{"compound": "NaFeO3", "space_group": "R-3c", "system": "on the lattice of NaRuO3", "method": "r2SCAN", "remark": "doubtful: the cells may differ in a second way, such as a distortion that only some of them made, so their differences needn't come from the stated change", "lowest optical phonon at the zone centre (negative if imaginary) [cm⁻¹]": -323.0}
{"compound": "tetragonal CsKNa₂Te₂", "space_group": "No. 99", "method": "PBEsol", "lowest optical phonon at the zone centre (negative if imaginary) [cm⁻¹]": 50.30, "mean electronic relative permittivity": 4.429, "long-wavelength refractive index (mean over directions)": 2.105}
{"compound": "LiCuSc2Se4", "space_group": "I-42m", "method": "LDA", "lowest optical phonon at the zone centre (negative if imaginary) [cm⁻¹]": 49.60}
{"compound": "Z-phase TaCrN", "system": "-0.5% (100) biaxial strain", "method": "HSE06", "lowest optical phonon at the zone centre (negative if imaginary) [cm⁻¹]": 114.7}
{"compound": "cubic ZrCu₂Ga", "space_group": "No. 225", "method": "PET-OMAD-S (machine-learned potential)", "lowest optical phonon at the zone centre (negative if imaginary) [cm⁻¹]": 134.8}
{"compound": "Mo3WN4", "space_group": "P-6m2", "system": "-0.8% uniaxial strain along [11-20]", "method": "PET-OMat-S (machine-learned potential)", "lowest optical phonon at the zone centre (negative if imaginary) [cm⁻¹]": 126.7}
{"compound": "rhombohedral SrCa₂Tl₄O₉", "space_group": "No. 155", "method": "MACE-MPA-0+D3(BJ) (machine-learned potential)", "lowest optical phonon at the zone centre (negative if imaginary) [cm⁻¹]": -79.58}
{"compound": "Te2Se", "space_group": "R3m", "system": "-1.2% biaxial strain in the (0001) plane", "method": "r2SCAN+D3(BJ)", "lowest optical phonon at the zone centre (negative if imaginary) [cm⁻¹]": 83.59, "mean lattice thermal conductivity at 300 K [W/(m K)]": 2.657, "lattice thermal conductivity across the c axis at 300 K [W/(m K)]": 3.501, "lattice thermal conductivity along the c axis at 300 K [W/(m K)]": 0.969, "mean lattice thermal conductivity at 300 K with a single isotope of each element [W/(m K)]": 2.673}
{"compound": "trigonal CuAu₂BiIn", "space_group": "No. 156", "method": "PBEsol", "lowest optical phonon at the zone centre (negative if imaginary) [cm⁻¹]": 42.24}
{"compound": "tetragonal TaRh₂Al", "space_group": "No. 123", "method": "LDA", "lowest optical phonon at the zone centre (negative if imaginary) [cm⁻¹]": 136.4}
{"compound": "tetragonal CoAg₂Cu", "space_group": "No. 123", "method": "PBEsol", "lowest optical phonon at the zone centre (negative if imaginary) [cm⁻¹]": 92.36}
{"compound": "trigonal GeSi₆C", "space_group": "No. 156", "system": "at the lattice parameters of SnSi₆C", "method": "PET-OMat-S (machine-learned potential)", "lowest optical phonon at the zone centre (negative if imaginary) [cm⁻¹]": 80.62}